{"formula": "alpha-NaOH", "sg": "Cmcm", "xc": "rev-vdW-DF2", "volume of the unit cell (12 atoms) [Å³]": 129.5, "volume per atom [Å³]": 10.79}
{"formula": "K3B6O10Br", "sg": "R3m, #160", "xc": "r2SCAN+rVV10", "volume of the conventional unit cell (hexagonal axes) [Å³]": 771.0, "number of atoms in the cell": 60, "volume per atom [Å³]": 12.85}
{"formula": "BaTiO3", "sg": "Pm", "xc": "GGA-PBEsol", "conventional cell volume [Å³]": 63.91, "number of atoms in the cell": 5}
{"formula": "Ga2AlInTe2S2", "sg": "Cm", "xc": "PET-OMat-S+D3(BJ) (machine-learned potential)", "conventional cell volume [Å³]": 425.4, "number of formula units Z": 2}
{"formula": "La3SnP4", "sg": "Pm-3m", "xc": "PET-OMAD-S (machine-learned potential)", "unit cell volume (Z = 1) [Å³]": 208.3}
{"formula": "K8Li8Pb7MnF48", "sg": "P312", "xc": "PBE0", "unit-cell volume (72 atoms) [Å³]": 1188}
{"formula": "Rb3GaP2O8", "sg": "C2/m, #12", "xc": "GGA-PBEsol", "cell volume [Å³]": 394.6, "number of formula units Z": 2, "volume per atom [Å³]": 14.09}
{"formula": "ordered Al0.5Ga0.5Se", "sg": "Cm, #8", "xc": "HSE06+D3", "unit-cell volume (24 atoms) [Å³]": 606.8}
{"formula": "K2MgZrS4", "sg": "P2/m", "xc": "vdW-DF3-opt1", "unit cell volume (Z = 1) [Å³]": 179.1, "volume per atom [Å³]": 22.39}
{"formula": "Rh2Si (rhodium silicide)", "sg": "Pnma, #62", "xc": "B3LYP", "cell volume (12 atoms) [Å³]": 163.7, "volume per atom [Å³]": 13.64}
{"formula": "MoNi2", "sg": "Fd-3m", "xc": "WC", "unit-cell volume (Z = 8) [Å³]": 285.7, "volume per atom [Å³]": 11.90}
{"formula": "SrCa2Al4O9 (strontium calcium aluminum oxide)", "sg": "R32, #155", "xc": "GGA-PBEsol", "cell volume V (hexagonal axes, 48 atoms) [Å³]": 508.2}
{"formula": "Mg2AgBr5 (magnesium silver bromide)", "sg": "Cmcm, #63", "xc": "HSE", "volume of the unit cell (Z = 4) [Å³]": 901.5}
{"formula": "Sc2AlAs3", "sg": "Immm", "xc": "PET-OMat-S (machine-learned potential)", "cell volume V (Z = 2) [Å³]": 242.2}
{"formula": "SrTiN2 (strontium titanium nitride)", "sg": "I-42d, #122", "xc": "r²SCAN", "unit cell volume (16 atoms) [Å³]": 249.2}
{"formula": "LiTiO2 (lithium titanium oxide)", "sg": "P4/mmm, #123", "xc": "vdW-DF", "cell volume (Z = 1) [Å³]": 36.36}
{"formula": "IrCoAl2 intermetallic", "sg": "P4/mmm, #123", "xc": "GGA-PBE", "volume of the unit cell [Å³]": 50.86, "number of atoms in the cell": 4}
{"formula": "ReSSe", "sg": "F-43m, #216", "xc": "r²SCAN", "unit cell volume (Z = 16) [Å³]": 911.6}
{"formula": "Mg2FeGa3S8", "sg": "Imm2", "xc": "r²SCAN", "volume of the conventional unit cell (Z = 2) [Å³]": 533.1}
{"formula": "zincblende BeO", "xc": "HSE", "cell volume V [Å³]": 54.40, "number of formula units Z": 4}
{"formula": "Ti3V2CN4", "sg": "R-3m, #166", "xc": "LDA", "cell volume (hexagonal axes, 30 atoms) [Å³]": 265.1}
{"formula": "PbGeS2Se2", "sg": "C2/m, #12", "xc": "LDA", "cell volume V (Z = 2) [Å³]": 250.8}
{"formula": "PdTe (palladium telluride)", "sg": "F-43m, #216", "xc": "HSEsol", "cell volume V [Å³]": 206.0, "number of formula units Z": 4, "volume per atom [Å³]": 25.74}
{"formula": "Sr2Ag2Al intermetallic", "sg": "Fdd2, #43", "xc": "revTPSS", "cell volume V [Å³]": 1076, "number of formula units Z": 8}